First-principles data

D03 AlFe3, uniaxial [111] strain of -2.4%
functional: PBEsol+DMFT
largest local d moment surviving at long times in the paramagnet: 2.183 μB
maximum instantaneous local moment of a d shell: 2.519 μB

IrRh6In (P4/mmm), -1.5% uniaxial strain along [001]
functional: PBEsol+DMFT
largest local d moment surviving at long times in the paramagnet: 0.120 μB
maximum instantaneous local moment of a d shell: 1.315 μB
effective mass enhancement: 1.168